[MACE-MPA-0 (machine-learned potential)] simple cubic Ge: unit-cell volume = 19.93 Å³, number of atoms in the cell = 1
[PBEsol] ReWSr2O6 (No. 225): unit-cell volume = 498.2 Å³, number of formula units Z = 4